## Ba2AgKSb2 (space group P-6m2)
DFT-PBEsol results
E_form: -0.6 eV atom⁻¹